Computed values

formula & symmetry & method & remark & result \\
\hline
Au1 Ba1 Ga2 Mg1 & Imm2 & r²SCAN+SOC & - & unit cell volume (Z = 2) 235.3 Å³; volume per atom 23.53 Å³ \\
Ag1 Pd4 S1 & C2/c & r2SCAN meta-GGA & - & unit cell volume 383.3 Å³; number of atoms in the cell 24 \\
BaLuF5 & P4/mmm & PET-MAD-S 1.6 (machine-learned potential) & - & unit cell volume (Z = 1) 96.01 Å³ \\
wurtzite GaAs & P63mc & MS2 & - & unit cell volume (Z = 2) 91.89 Å³; volume per atom 22.97 Å³ \\
Heusler ScCu$_2$In & - & MS-PBEl & - & unit cell volume 259.3 Å³; number of atoms in the cell 16 \\
Mg1 Mo2 O4 & Fd-3m & r2SCAN meta-GGA & - & unit cell volume (56 atoms) 650.2 Å³; volume per atom 11.61 Å³ \\
Fe2 Ni1 & Fd-3m & r2SCAN meta-GGA & doubtful & unit cell volume 287.8 Å³; number of formula units Z 8 \\
Mo1 Si6 W2 & C222 & SevenNet-l3i5 (machine-learned potential) & - & unit cell volume 245.0 Å³; number of formula units Z 2; volume per atom 13.61 Å³ \\
Mn8 Ni5 Rh3 & Pm-3m & r2SCAN meta-GGA & - & unit cell volume (Z = 1) 209.3 Å³; volume per atom 13.08 Å³ \\
Ag1 Zn3 & I4/mmm & PET-OMAD-S (machine-learned potential) & - & unit cell volume (Z = 2) 115.7 Å³ \\
As1 La2 Te1 & P4/mmm & r2SCAN meta-GGA & - & unit cell volume 127.8 Å³; number of atoms in the cell 4 \\
Au1 Mn1 N1 Ni2 & P4/mmm & r²SCAN+rVV10 & - & unit cell volume 57.45 Å³; number of formula units Z 1 \\
Sc3ZrSb2 & P-4m2 & DFT (PBEsol) & - & unit cell volume (Z = 1) 134.7 Å³; volume per atom 22.45 Å³ \\
Ni1 Si1 V1 & Imma & HSE06 hybrid DFT & - & unit cell volume 138.1 Å³; number of atoms in the cell 12 \\
Ag2 Fe3 Na4 O6 & C2/c & PBE+U & - & unit cell volume 835.2 Å³; number of formula units Z 4 \\
Hf1 Nb1 O4 & P-4m2 & PET-OMat-S (machine-learned potential) & - & unit cell volume 66.70 Å³; number of formula units Z 1; volume per atom 11.12 Å³ \\